DFT results

## Rh2Zn2B [Cmcm]
DFT-r2SCAN results
magnetic moment: 0.00 μB per formula unit

## VPt<sub>2</sub>Se<sub>4</sub>Te<sub>2</sub> [No. 12]
optPBE-vdW results
remark: another spin order may be lower
magnetic moment: 1.52 μB per formula unit

## KMg2PTe [C2/m]
DFT-r2SCAN results
magnetic moment: 0.00 μB per formula unit

## Sr<sub>2</sub>FeCuP<sub>2</sub> [No. 187]
LAK results
remark: not the ground state
magnetic moment: 2.99 μB per formula unit

## YTa2Ru3 [P-3m1]
DFT-r2SCAN results
magnetic moment: 0.00 μB per formula unit

## Mg<sub>5</sub>SeS<sub>4</sub> [No. 12]
HSE06+D3 results
magnetic moment: 0.00 μB per formula unit

## YBi<sub>2</sub>MnO<sub>6</sub> [No. 1]
r2SCAN+U results
magnetic moment: 4.0 μB per formula unit

## Sr<sub>2</sub>TeS [No. 166]
r2SCAN+rVV10 results
magnetic moment: 0.00 μB per formula unit

## Ir2Al3 [Immm]
DFT-r2SCAN results
magnetic moment: 0.00 μB per formula unit

## La<sub>4</sub>Bi<sub>2</sub>O<sub>6</sub>(SO<sub>4</sub>)Se<sub>2</sub> [No. 7]
DFT-r2SCAN results
magnetic moment: 0.00 μB per formula unit

## DyIBr [P21/m]
rVV10 results
remark: another spin order may be lower
magnetic moment: 4.25 μB per formula unit

## LaPd7O12 [Im-3]
DFT-r2SCAN results
magnetic moment: 1.02 μB per formula unit